compound & symmetry & system & method & remark & defect formation energy (no ionic relaxation) [eV] & net magnetic moment change Δμ [μ_B] \\
\hline
Ba4 Hf1 O12 Ti3 & I4mm, tetragonal & neutral Va$_{\mathrm{Hf}}$ center, Hf-rich regime & r²SCAN & Another defect let the crystal relax to a form that is 4 meV per atom lower, so the crystal is unstable at 0 K & 18.07 & 2 \\
Ca1 Ga2 Ru1 & Pnma, orthorhombic & neutral Va$_{\mathrm{Ga}}$ center, Ga-rich regime & r²SCAN & - & 2.36 & 0.0 \\